DFT results

With r2SCAN, we obtain for monoclinic TiVW4 (space group C2/m, #12) a Fermi-level DOS projected onto Ti 3d orbitals (per eV per Ti atom) of 1.17, a Fermi-level DOS projected onto V 3d orbitals (per eV per V atom) of 1.22 and a Fermi-level DOS projected onto W 5d orbitals (per eV per W atom) of 0.44.